DFT results

* SnTiSe4 [Imma, no. 74]: PBEsol unit-cell volume 598.4 Å³, number of formula units Z 4
* Ga3Zn5La2 [P-4m2, no. 115]: r2SCAN conventional cell volume 195.1 Å³, number of formula units Z 1
* NiAs-type scandium monotelluride: PBEsol unit-cell volume (Z = 2) 98.20 Å³
* SnRhTa4 [I422, no. 97]: LDA cell volume 210.2 Å³, number of atoms in the cell 12
* CaSc2In3 [P2/m]: HISS unit-cell volume 145.8 Å³, number of atoms in the cell 6
* ZnTa [P4/nmm, no. 129]: PBEsol cell volume 65.08 Å³, number of formula units Z 2, volume per atom 16.27 Å³
* zinc-blende CdTe [F-43m]: Stillinger-Weber (force field) cell volume V (Z = 4) 271.8 Å³, volume per atom 33.98 Å³
* Al2Mo2TaW3 [Pmm2, no. 25]: r2SCAN+SOC cell volume (Z = 1) 124.7 Å³
* Cu2Pt3W [P4/mmm, no. 123]: PET-OMat-S (machine-learned potential) cell volume (6 atoms) 86.46 Å³, volume per atom 14.41 Å³
* ordered LaSb2O4Br0.5Cl0.5 [I4/mmm, no. 139]: r2SCAN volume of the conventional unit cell (32 atoms) 543.9 Å³
* GaY7S5 [Cmcm, no. 63]: r2SCAN cell volume V (52 atoms) 1178 Å³, volume per atom 22.66 Å³
* TiPtSi2 [Cmcm]: r2SCAN cell volume V (Z = 4) 246.0 Å³